Calculated properties

## Y4GaSb in C2/c
DFT-r2SCAN results
states at Fermi level with spin-orbit coupling: 0.65 per eV per atom

## CaAgSn2S4 in P2/m
DFT-r2SCAN results
states at Fermi level with spin-orbit coupling: 0.23 per eV per atom

## ScHfPd3 in C2/m
DFT-r2SCAN results
states at Fermi level with spin-orbit coupling: 0.44 per eV per atom

## Mg6PtAg in R-3m
DFT-r2SCAN results
states at Fermi level with spin-orbit coupling: 0.28 per eV per atom

## Mn2Pd2Pt in Immm
DFT-r2SCAN results
states at Fermi level with spin-orbit coupling: 0.42 per eV per atom

## Mg3TaRh4 in R-3m
DFT-r2SCAN results
states at Fermi level with spin-orbit coupling: 0.26 per eV per atom
cohesive energy with spin-orbit coupling: 4.87 eV/atom

## Dy2HoIn3Te6 in C2/m
r2SCAN+rVV10 results
states at Fermi level with spin-orbit coupling: 0.018 per eV per atom

## Ta4NbMo in C2/m
DFT-r2SCAN results
states at Fermi level with spin-orbit coupling: 1.10 per eV per atom

## ThSiTe in I4/mmm
r2SCAN+rVV10 results
states at Fermi level with spin-orbit coupling: 0.21 per eV per atom

## LaPt2AlSi in P4/nmm
DFT-r2SCAN results
states at Fermi level with spin-orbit coupling: 0.59 per eV per atom
cohesive energy with spin-orbit coupling: 5.67 eV/atom

## Cr5Rh6Sn in Immm
DFT-r2SCAN results
states at Fermi level with spin-orbit coupling: 0.83 per eV per atom

## Ta2Cr3Fe in R-3m
DFT-r2SCAN results
states at Fermi level with spin-orbit coupling: 0.67 per eV per atom
cohesive energy with spin-orbit coupling: 4.97 eV/atom

## ordered ZrGe0.5Si0.5Te in P-4m2
r2SCAN+rVV10 results
states at Fermi level with spin-orbit coupling: 0.20 per eV per atom

## Mg3Pt4Ga in I4/mmm
DFT-r2SCAN results
states at Fermi level with spin-orbit coupling: 0.19 per eV per atom

## Ga2CrTe4 in P-3m1
r2SCAN+rVV10 results
states at Fermi level with spin-orbit coupling: 0.37 per eV per atom

## La3Ni7Au2 in R-3m
DFT-r2SCAN results
states at Fermi level with spin-orbit coupling: 0.61 per eV per atom